r²SCAN+rVV10 gives tungsten(IV) selenide (WSe2) [#166] a unit cell volume (hexagonal axes, Z = 6) of 371.5 Å³ and a volume per atom of 20.64 Å³.

r²SCAN+U gives ScVO3 [#148] a unit cell volume (hexagonal axes, 30 atoms) of 328.2 Å³.